First-principles data

compound; space group; method; magnetic moment [μB/formula unit]
OsFePb2O6; I4mm; hybrid DFT (HSE06); 2.0
ZnIrHf; Cmcm; DFT (r2SCAN); 0.00